MnAs2O6 (C2/c)
functional: r2SCAN+U
maximum atomic magnetic moment μ_max: 4.21 μ_B
saturation magnetisation μ_0M_s: 0.00 T
FM stabilisation energy against the most favourable competing order: -6.3 meV per magnetic atom

ordered Zr1.5Ti0.5Sb (P-4m2)
functional: r2SCAN meta-GGA
maximum atomic magnetic moment μ_max: 0.68 μ_B
saturation magnetisation μ_0M_s: 0.00 T
magnitude of the spin polarization at the Fermi level: 0.0 %
FM stabilisation energy against the most favourable competing order: -28 meV per magnetic atom

yttrium chromite (Pnma)
functional: r2SCAN meta-GGA
maximum atomic magnetic moment μ_max: 2.34 μ_B
saturation magnetisation μ_0M_s: 0.00 T
FM stabilisation energy against the most favourable competing order: -34 meV per magnetic atom
expt.: ordered moment 3 μB (orthorhombic perovskite, for Cr, neutron diffraction)

ScYSb (P4/nmm)
functional: GGA-PBE
maximum atomic magnetic moment μ_max: 0.22 μ_B
saturation magnetisation μ_0M_s: 0.04 T
magnitude of the spin polarization at the Fermi level: 24 %
FM stabilisation energy against the most favourable competing order: 1 meV per magnetic atom

Li7Mn2Sn4O14 (C2)
functional: r2SCAN+U
maximum atomic magnetic moment μ_max: 4.14 μ_B
saturation magnetisation μ_0M_s: 0.00 T
FM stabilisation energy against the most favourable competing order: -4 meV per magnetic atom

vanadium(III) oxybromide (Pmmn)
functional: r2SCAN meta-GGA
maximum atomic magnetic moment μ_max: 1.50 μ_B
saturation magnetisation μ_0M_s: 0.00 T
FM stabilisation energy against the most favourable competing order: -13 meV per magnetic atom

GaCo4CuSe6 (C222)
functional: r2SCAN meta-GGA
maximum atomic magnetic moment μ_max: 2.26 μ_B
saturation magnetisation μ_0M_s: 0.00 T
FM stabilisation energy against the most favourable competing order: -152 meV per magnetic atom

MnCuCsTe2 (I-4m2)
functional: r2SCAN+rVV10
maximum atomic magnetic moment μ_max: 4.18 μ_B
saturation magnetisation μ_0M_s: 0.00 T
FM stabilisation energy against the most favourable competing order: -121 meV per magnetic atom

thallium nickelate (Pnma)
functional: r2SCAN meta-GGA
maximum atomic magnetic moment μ_max: 0.97 μ_B
saturation magnetisation μ_0M_s: 0.22 T
magnitude of the spin polarization at the Fermi level: 100 %
FM stabilisation energy against the most favourable competing order: 15 meV per magnetic atom

potassium ferrate(V) (P212121)
functional: r2SCAN+U
maximum atomic magnetic moment μ_max: 2.33 μ_B
saturation magnetisation μ_0M_s: 0.26 T
FM stabilisation energy against the most favourable competing order: 2 meV per magnetic atom

CrHfGe (Pnma)
functional: GGA-PBE
maximum atomic magnetic moment μ_max: 1.67 μ_B
saturation magnetisation μ_0M_s: 0.00 T
magnitude of the spin polarization at the Fermi level: 0.0 %
FM stabilisation energy against the most favourable competing order: -19 meV per magnetic atom

Rh6EuSb4 (P-6m2)
functional: r2SCAN meta-GGA
remark: the magnetic order is undecided
maximum atomic magnetic moment μ_max: 6.78 μ_B
saturation magnetisation μ_0M_s: 0.00 T
magnitude of the spin polarization at the Fermi level: 0.0 %
FM stabilisation energy against the most favourable competing order: -3 meV per magnetic atom

CrPt2Cs2S4 (Cmcm)
functional: GGA-PBE
maximum atomic magnetic moment μ_max: 3.09 μ_B
saturation magnetisation μ_0M_s: 0.00 T
FM stabilisation energy against the most favourable competing order: -92 meV per magnetic atom

chromium aluminum carbide MAX phase (P63/mmc)
functional: r2SCAN meta-GGA
maximum atomic magnetic moment μ_max: 1.32 μ_B
saturation magnetisation μ_0M_s: 0.00 T
magnitude of the spin polarization at the Fermi level: 0.0 %
FM stabilisation energy against the most favourable competing order: -75 meV per magnetic atom

CrRbCl3 (P21/c)
functional: r2SCAN+U+rVV10
maximum atomic magnetic moment μ_max: 3.42 μ_B
saturation magnetisation μ_0M_s: 0.00 T
FM stabilisation energy against the most favourable competing order: -3 meV per magnetic atom

CrCaF4 (I41md)
functional: GGA-PBE
maximum atomic magnetic moment μ_max: 3.08 μ_B
saturation magnetisation μ_0M_s: 0.51 T
FM stabilisation energy against the most favourable competing order: 9 meV per magnetic atom

MnNiKOF5 (Imm2)
functional: r2SCAN+U
maximum atomic magnetic moment μ_max: 2.30 μ_B
saturation magnetisation μ_0M_s: 0.50 T
FM stabilisation energy against the most favourable competing order: 18 meV per magnetic atom

AlEuBS4 (I222)
functional: r2SCAN+rVV10
maximum atomic magnetic moment μ_max: 6.87 μ_B
saturation magnetisation μ_0M_s: 0.57 T
FM stabilisation energy against the most favourable competing order: 1 meV per magnetic atom

YFe2B2 (I4/mmm)
functional: r2SCAN meta-GGA
remark: the magnetic order is undecided
maximum atomic magnetic moment μ_max: 1.71 μ_B
saturation magnetisation μ_0M_s: 0.58 T
magnitude of the spin polarization at the Fermi level: 5 %
FM stabilisation energy against the most favourable competing order: 0.0 meV per magnetic atom

Mn3Li3Rb2O8 (C222)
functional: r2SCAN+U
maximum atomic magnetic moment μ_max: 3.02 μ_B
saturation magnetisation μ_0M_s: 0.00 T
FM stabilisation energy against the most favourable competing order: -131 meV per magnetic atom

Mn2YNaO6 (R32)
functional: r2SCAN meta-GGA
maximum atomic magnetic moment μ_max: 2.39 μ_B
saturation magnetisation μ_0M_s: 0.00 T
FM stabilisation energy against the most favourable competing order: -45 meV per magnetic atom

FeTi4B6 (Cmmm)
functional: r2SCAN meta-GGA
remark: the magnetic order is undecided
maximum atomic magnetic moment μ_max: 1.50 μ_B
saturation magnetisation μ_0M_s: 0.06 T
magnitude of the spin polarization at the Fermi level: 38 %
FM stabilisation energy against the most favourable competing order: 0.0 meV per magnetic atom

PaIr3B2 (P6/mmm)
functional: r2SCAN meta-GGA
remark: the magnetic order is undecided
maximum atomic magnetic moment μ_max: 0.78 μ_B
saturation magnetisation μ_0M_s: 0.13 T
magnitude of the spin polarization at the Fermi level: 12 %
FM stabilisation energy against the most favourable competing order: -3 meV per magnetic atom

VCo2Si (F-43m)
functional: r2SCAN meta-GGA
remark: the magnetic order is undecided
maximum atomic magnetic moment μ_max: 1.80 μ_B
saturation magnetisation μ_0M_s: 0.42 T
magnitude of the spin polarization at the Fermi level: 34 %